Computed values

Hf-Cu-Ga compound Hf2Cu3Ga (space group #69)
functional: r2SCAN meta-GGA
real part of the dielectric constant at a wavelength of 633 nm: -4.2
imaginary part of the dielectric function at 633 nm: 17